Crystal	Space group	System	Theory	Remark	Result
UAsTe	I4/mmm	-	r²SCAN	-	field gradient Vzz (As) -29.0 ×10²¹ V/m²; field gradient's asymmetry (As) 0.66; quadrupole coupling size (As) 218 MHz; highest NQR line (As) 117 MHz; field gradient Vzz (Te) -3.65 ×10²¹ V/m²; field gradient's asymmetry (Te) 0.18
O6Se2Ti	R3, No. 146	-	r²SCAN+D3(BJ)	doubtful	lattice constant c 18.34 Å
CuY2Zr	P4/mmm, No. 123	-	r²SCAN	-	net magnetic moment 0.00 μB per atom
In2K2O6Sn	C2/m, No. 12	-	r²SCAN	-	energy above hull 0.0 meV/atom; cohesive energy 4.29 eV/atom; density 5.09 g/cm³; formation energy with spin-orbit coupling -1.854 eV/atom
Al6As3PSb2	Pm, No. 6	neutral V_{Sb} defect (site 1 of 2), pure-element reservoirs, 24-atom supercell	r²SCAN	-	formation energy 3.67 eV
YPtP	P-6m2	(0001) surface, ending in half a plane of Y over PtP	r²SCAN	-	surface energy 1.70 J/m²
CaLa2O6Sn	R3, No. 146	-	r²SCAN	-	mean electron effective mass 0.78 electron masses
Au3Cu2Pd3	Immm, No. 71	-	r²SCAN	-	interband ε2 (0.5 eV) 37; interband ε2 (0.75 eV) 63; interband ε2 (1 eV) 35; interband ε2 (1.25 eV) 25; interband ε2 (1.5 eV) 21; interband ε2 (2 eV) 15
HgSe4Th	C2/m, No. 12	-	r²SCAN+rVV10	-	density 7.29 g/cm³; cohesive energy 4.06 eV/atom
Cs2O5PuRb	Immm, No. 71	-	HSE	-	theoretical band gap 3.11 eV
Mg6O8Sn	Fm-3m, No. 225	free holes	r²SCAN + SOC	-	Seebeck coefficient at 300 K (doping 1e+18 per cm³) 756 μV/K; Seebeck coefficient at 300 K (doping 1e+19 per cm³) 558 μV/K; Seebeck coefficient at 300 K (doping 1e+20 per cm³) 359 μV/K; Seebeck coefficient at 300 K (doping 1e+21 per cm³) 160 μV/K
MgRu2Sn2	P4/mbm	-	r²SCAN	-	formation energy -0.14 eV per atom
Hf4O24P6Sr	R-3, No. 148	at 300 kelvin	r²SCAN	-	frequency below which heat is carried (50%) 51 cm-1
Ga4MnS8Zn	P-4, No. 81	-	r²SCAN	-	bulk over shear modulus 1.71; longitudinal sound speed 4.84 km/s; transverse sound speed 2.77 km/s; mean sound speed 3.08 km/s; Debye temperature 330 K; minimum lattice thermal conductivity 0.75 W/(m K)
Al4Ti2Zr3	C2/m, No. 12	-	r²SCAN	-	states at the Fermi level 0.52 per eV per atom
ReSeTe	-	2D slab	SCAN+rVV10	-	ionization potential 5.05 eV
Cs4Pd2SeTe3	C2/m, No. 12	Cm configuration, 0% heteroatomic pairs	GGA-PBEsol	-	static dielectric constant 11.4
LiScO2	I41/amd	Sc vacancy	r²SCAN with HSE06 band edges	further charges may be stable	unpaired electrons (charge +1) 0.00; unpaired electrons (charge -2) 1; unpaired electrons (charge -3) 0.00
GePdSr	P213, No. 198	-	r²SCAN	-	shear modulus 17.9 GPa; Young's modulus 49.4 GPa; Poisson ratio 0.38; density 6.06 g/cm³; hydrostatic bulk modulus 67.9 GPa; universal anisotropy index 1.4
GdNaO8Se2	P-1, No. 2	-	r²SCAN	-	electron mass (at 18° from [110]) 4.6 m_e; electron mass (at 4° from c) 5.2 m_e; electron mass (at 13° from [1−10]) 5.9 m_e
Al2MgO6V	P1, No. 1	-	r²SCAN+U	-	mean Bader charge (Mg) 1.76 e; mean Bader charge (Al) 2.59 e; mean Bader charge (V) 2.22 e; mean Bader charge (O) -1.53 e
CZTS	Pmn21, No. 31	Fe_{Sn} defect, growth conditions giving the lowest defect formation energy	r²SCAN with HSE06 band edges	-	formation energy with Fermi level at valence band top (charge 0) 1.06 eV; formation energy with Fermi level at valence band top (charge -1) 1.16 eV; formation energy with Fermi level at valence band top (charge -2) 2.96 eV
InAlSb2	R3m	-1% biaxial strain in the (0001) plane	r²SCAN	-	lowest optical phonon at the zone centre (negative if imaginary) 41.64 cm⁻¹
HfMgZn6	Amm2, No. 38	-	r²SCAN	-	plasma frequency 4.81 eV; rms Fermi velocity 6.76 ×10⁵ m/s; resistivity times mean free path 15.2 ×10⁻¹⁶ Ω m²; lowest plasma frequency 4.34 eV; highest plasma frequency 5.43 eV; resistivity times mean free path along best axis 11.7 ×10⁻¹⁶ Ω m²
Zr2RhPt9	P4/mmm	-	r²SCAN	-	nearest neighbours (Zr–Pt) 2.79 Å; nearest neighbours (Pt–Pt) 2.81 Å; nearest neighbours (Rh–Pt) 2.81 Å
CoGaGe	P4/nmm, No. 129	ε_biax = +2.4% in the (001) plane	MACE-MPA-0 (machine-learned potential)	-	energy relative to the unstrained cell 9.843 meV/atom; mean in-plane stress, positive in tension 4.359 GPa
Ba2La2Se5	Cmce, No. 64	-	r²SCAN+rVV10	-	theoretical least direct gap 1.74 eV
AgAsBeO4	I-4, No. 82	-	r²SCAN	-	mean electron effective mass 0.41 electron masses
Be3MgSeTe3	R3m, No. 160	-	GFN1-xTB (tight binding)	-	volume 21.8 Å³ per atom
LaRhSn3	P2/m, No. 10	-	r²SCAN	-	mean Bader basin volume (La) 24.1 Å³; mean Bader basin volume (Rh) 23.0 Å³; mean Bader basin volume (Sn) 27.1 Å³
BFeY2	R3m, No. 160	-	r²SCAN+rVV10	metallic, and in good metals electrons carry most of the heat	bulk over shear modulus 2.86; longitudinal sound speed 4.19 km/s; transverse sound speed 2.05 km/s; mean sound speed 2.30 km/s; Debye temperature 251 K; minimum lattice thermal conductivity 0.62 W/(m K)
Ag2Cu2Te4Ti	I-42m, No. 121	ε_biax = -0.75% in the (001) plane	r²SCAN	-	volume 26.4 Å³ per atom